DFT results

Crystal  Space group  Case  Theory  Rise of the phonon-limited resistivity with temperature at 300 K in r2SCAN, with any correction for spin-orbit coupling [% per K]
Sc2BiTe  Pbcm  -  Ziman's formula (on r2SCAN's electron-phonon coupling, with PBEsol's spin-orbit correction)  0.365
tetragonal HfMo2B2  P4/mbm, no. 127  -  Ziman's formula (on r2SCAN's electron-phonon coupling, with PBEsol's spin-orbit correction)  0.408
cubic Nb3Sb  Pm-3n, no. 223  -  Ziman's formula (on r2SCAN's electron-phonon coupling, with PBEsol's spin-orbit correction)  0.371
Zr4TlC3  P63/mmc  -  Ziman's formula (on r2SCAN's electron-phonon coupling, with PBEsol's spin-orbit correction)  0.407
orthorhombic ScTe2  Immm, no. 71  spin-orbit: if heavy  Ziman's formula (on r2SCAN's electron-phonon coupling, with PBEsol's spin-orbit correction)  0.351